Simulation summary

With r²SCAN+D3(BJ), we obtain for MgCd3 in I4/mmm (remark: doubtful) a ⟨vF⟩ of 12.01 10⁵ m/s. With HSEsol, we obtain for scandium antimonide in Pm-3m (remark: doubtful) a ⟨vF⟩ of 3.195 10⁵ m/s. Calculations on rock-salt lanthanum monosulfide in Fm-3m (lattice parameters set to ThS values) with DFT-r2SCAN (remark: doubtful) yield a ⟨vF⟩ of 7.782 10⁵ m/s. With vdW-DF-C09, we obtain for LaSn2Sb in P4/mmm (remark: doubtful) a ⟨vF⟩ of 6.869 10⁵ m/s. With DFT-PBEsol, we obtain for ZrPo in P6_3/mmc (uniaxial [1-100] strain of +1%) (remark: doubtful) a ⟨vF⟩ of 3.530 10⁵ m/s. Calculations on InY2S in R-3m (lattice parameters set to Sc2InS values) with optB88-vdW (remark: doubtful) yield a ⟨vF⟩ of 4.367 10⁵ m/s. Calculations on CdPd in Pm-3m with DFT-r2SCAN (remark: doubtful) yield a ⟨vF⟩ of 8.364 10⁵ m/s. Calculations on InAgAs2 in P2/m with r²SCAN+SOC (remark: doubtful) yield a ⟨vF⟩ of 6.908 10⁵ m/s. Calculations on PtRh2Cu in I4/mmm with OFR2 yield a ⟨vF⟩ of 2.732 10⁵ m/s. With DFT-r2SCAN, we obtain for rhodium metal in P6_3/mmc a ⟨vF⟩ of 4.302 10⁵ m/s. Calculations on Zn3Ge in Pm-3m with rev-vdW-DF2 (remark: doubtful) yield a ⟨vF⟩ of 12.67 10⁵ m/s. With r²SCAN+SOC, we obtain for HfZn3 in P4/mmm (remark: doubtful) a ⟨vF⟩ of 7.032 10⁵ m/s. Calculations on Pd3Ir in Pm-3m with rMS-RPBEl (remark: doubtful) yield a ⟨vF⟩ of 3.414 10⁵ m/s. Calculations on Al2LaMg in P4/mmm with DFT-PBEsol (remark: doubtful) yield a ⟨vF⟩ of 4.926 10⁵ m/s. Calculations on Zn2In in I4/mmm with DFT-HSE06 (remark: doubtful) yield a ⟨vF⟩ of 16.43 10⁵ m/s.